Formula  Space group  System  Method  Remark  Result  measured
silver niobium sulfide (Ag$_{7}$NbS$_{6}$)  P1, No. 1  -  DFT (r2SCAN)  -  electrons per atom (filled shells, Ag 4d) 9.8; band centre from the valence band top (filled shells, Ag 4d) -3.65 eV; electrons per atom (filled shells, Nb 4d) 3.9; electrons per atom (filled shells, S 3p) 4.7; band centre from the valence band top (filled shells, S 3p) -3.06 eV  -
NaCl-type thorium monosulfide  -  -  optB86b-vdW  -  lattice constant a 5.696 Å  a = 5.68 Å (rock-salt)
Sc-Pt-Au compound Sc$_{3}$Pt$_{2}$Au$_{3}$  P-62m, No. 189  -  DFT (r2SCAN)  -  states at Fermi level with spin-orbit coupling 0.66 per eV per atom  -
La18Ir3CoNi2  P-1  -  DFT (PBEsol)  -  density 6.903 g/cm³; mean distance to the nearest neighbour 2.777 Å; lattice constant a 7.622 Å; lattice constant b 10.21 Å; lattice constant c 11.76 Å; mean distance from Co to its 6 nearest neighbours 2.734 Å  -
AgGeTeO$_{6}$  C2/c, No. 15  -  hybrid DFT (HSE06)  -  sizes of the largest moments within atomic spheres (Ag) 0.56 μB  -
Mg$_{8}$Hg$_{2}$AlMoTe$_{12}$  P1, No. 1  -  hybrid DFT (HSE06)  -  computed band gap 0.91 eV  -
calcium silver nitride (Ca$_{6}$Ag$_{2}$N)  P2$_{1}$/c, No. 14  -  DFT (r2SCAN)  -  nearest neighbours (Ca–N) 2.41 Å; nearest neighbours (Ca–Ag) 3.04 Å  -
TaPd2  Immm  -2.25% biaxial strain in the (100) plane, other dimensions held  SevenNet-l3i5 (machine-learned potential)  -  energy relative to the unstrained cell 25.70 meV/atom; mean in-plane stress, positive in tension -12.16 GPa  -
Rb2Cu3NiF12  C2  -  r2SCAN+U  -  mean Bader basin volume (Rb) 29.2 Å³; mean Bader basin volume (Cu) 7.5 Å³; mean Bader basin volume (Ni) 8.5 Å³; mean Bader basin volume (F) 14.1 Å³  -
LaMn2Si2B  P4/mmm  -  DFT (r2SCAN)  -  log moment slope with log volume 1.05; hydrostatic bulk modulus 109 GPa  -
MgZnSc$_{6}$Ti$_{8}$N$_{16}$  P222, No. 16  -  DFT (r2SCAN)  -  least plasma energy over polarisations 4.01 eV; ratio of the second-greatest to the greatest of the three principal plasma energies 0.96; share of sunlight that a flat surface absorbs 54 %; transmittance of daylight through a film 10 nm thick 63 %; plasmonic quality −ε1/ε2 at 633 nm 0.00; reflectance at 633 nm 13 %  -
rubidium tin gallium fluoride (RbSnGaF$_{6}$)  P1, No. 1  -  DFT (r2SCAN)  doubtful  lowest optical phonon at the zone centre (negative if imaginary) 28.19 cm⁻¹; mean electronic relative permittivity 2.440; long-wavelength refractive index (mean over directions) 1.562  -
vanadium tungsten oxide (V$_{2}$WO$_{8}$)  Cm, No. 8  -  MS-PBEl  -  computed band gap 1.63 eV  -
bismuth titanium sulfide (BiTiS$_{2}$)  P2/c, No. 13  -  DFT (r2SCAN)  -  wavelength (dip in reflectance) 560 nm; reflectance (dip in reflectance) 42 %  -
Li$_{6}$Be$_{3}$(BO$_{3}$)$_{4}$  P-1, No. 2  -  DFT (r2SCAN)  -  bulk over shear modulus 1.81; longitudinal sound speed 8.63 km/s; transverse sound speed 4.87 km/s; mean sound speed 5.42 km/s; Debye temperature 789 K; minimum lattice thermal conductivity 2.4 W/(m K)  -
potassium sodium beryllium oxide (K$_{2}$Na$_{4}$Be$_{2}$O$_{5}$)  P4$_{2}$/mnm, No. 136  Li-for-Be substitution, under the most favorable growth conditions for the defect  r2SCAN with HSE06 band edges  further charges may be stable  formation energy with Fermi level in mid gap 0.20 eV  -
Cu12Mo3O16(SO4)5  Pm  -  DFT (r2SCAN)  -  electron mass (along b) 0.65 m_e  -
LiBr·H$_{2}$O  Cmcm, No. 63  -  DFT (r2SCAN)  -  vibrational free energy (50 K) 150 meV/atom; vibrational free energy (100 K) 147 meV/atom; vibrational free energy (200 K) 135 meV/atom; vibrational free energy (298 K) 116 meV/atom; vibrational free energy (600 K) 27 meV/atom; vibrational free energy (1000 K) -137 meV/atom  -
gallaborane  C2/c, No. 15  -  r2SCAN+rVV10  -  electrons per atom (filled shells, H 1s) 1.0; band centre from the valence band top (filled shells, H 1s) -2.65 eV  -
chalcopyrite MgSnSb$_{2}$  -  -  DFT (r2SCAN)  -  mean static permittivity 13.6; mean polar phonon 25 meV; mean phonon 18 meV  -
Ca2Mg3Pd2  C2/m  +2% biaxial strain in the (001) plane  PET-OMat-S (machine-learned potential)  -  energy relative to the unstrained cell 3.515 meV/atom; mean in-plane stress, positive in tension 1.176 GPa  -
Sr$_{2}$FeCrAsO$_{3}$  P4/nmm, No. 129  at T = 300 K  DFT (r2SCAN)  -  cubic forces at classical thermal displacements percent of harmonic 16; four phonon percent of heat carrying phonons scattering 7; tunnelling percent of conductivity 4  -
Ti-V-Ni-Pd compound Ti$_{5}$VNiPd  Pmm2, No. 25  +1.5% isotropic strain within the (100) plane  DFT (r2SCAN)  -  computed band gap 0.00 eV  -
Hf-Ir-Sn compound HfIr$_{4}$Sn$_{6}$  I-42m, No. 121  -  DFT (r2SCAN)  -  mean Bader basin volume (Hf) 16.9 Å³; mean Bader basin volume (Ir) 23.1 Å³; mean Bader basin volume (Sn) 20.4 Å³  -